DFT results

Within r²SCAN, intermetallic Sc₄Al₃Sn [Pmm2] is found to have a formation energy of -0.46 eV/atom.
Sc₃B₄Br [R3̄m] was studied in r²SCAN, where its volume equals 12.6 Å³/atom.
Within r²SCAN, Hf2Zr3TaN6 [C2/m] is found to have a quadrupole coupling size (Ta) of 84.7 MHz and a highest NQR line (Ta) of 17.1 MHz.
Within LDA, Cd₃HgSTe₃ [P3m1] (uniaxial [112̄0] strain of -0.5%) is found to have an energy relative to the unstrained cell of 0.071 meV/atom and a uniaxial stress, positive in tension of -0.155 GPa.
Within r2SCAN+U+rVV10, Co(PF₆)₂ [P1̄] is found to have a largest spin moment within a sphere of 2.67 μB.
La₂RhPdP₂O₂ [P4̄m2] was studied in r²SCAN, where its shear modulus equals 43.0 GPa, its Young's modulus equals 113 GPa, its Poisson ratio equals 0.31, its density equals 6.78 g/cm³, its hydrostatic bulk modulus equals 98.6 GPa and its universal anisotropy index equals 0.40.
An Al substitutional on Y next to a Hf substitutional on Y in C-type Y₂O₃ was studied in r²SCAN, where its transition level above valence band (+2/+1) equals 0.04 eV, its transition level above valence band (+1/0) equals 4.25 eV and its transition level above valence band (0/-1) equals 4.75 eV.
GaAlO3 [Pna21] was studied in r²SCAN, where its elastic constant (C11) equals 396 GPa, its elastic constant (C12) equals 167 GPa, its elastic constant (C13) equals 135 GPa, its elastic constant (C22) equals 323 GPa, its elastic constant (C23) equals 130 GPa and its elastic constant (C33) equals 328 GPa.
Within optB88-vdW, Ge₆SiC [P3m1] is found to have a formation energy of 0.35 eV/atom.
TiOF₂ [C222₁] (T/K = 600) was studied in r2SCAN+rVV10, where its frequency below which heat is carried (50%) equals 77 cm-1 and its frequency below which heat is carried (90%) equals 728 cm-1.
the sodium molybdenum oxide Na₄MoO₅ [P1̄] was studied in r²SCAN, where its gap slope with pressure equals 18.4 meV/GPa, its computed gap slope with log volume equals -0.99 eV, its computed least direct gap slope with log volume equals -1.11 eV and its hydrostatic bulk modulus equals 54.0 GPa.
Ti5In [P4/mmm] was studied in PET-MAD-S 1.6 (machine-learned potential), where its volume equals 17.9 Å³/atom.
Within r2SCAN+U, the (100) facet of titanium tantalum oxide TiTaO₄ [I4₁md] (O termination above TiTaO₂, from the bulk band edges) is found to have a surface electron affinity of 4.12 eV.
CaLa3Co [C2/m] was studied in r²SCAN, where its formation energy equals 0.04 eV/atom.
Within r2SCAN+U, the cobalt palladium platinum oxide CoPdPt₂O₆ [Cmmm] is found to have an electrons per atom (filled shells, O 2p) of 4.9 and a band centre from the valence band top (filled shells, O 2p) of -4.82 eV.
Cu₂GeS₃ [P31m] was studied in r²SCAN, where its volume equals 18.5 Å³/atom.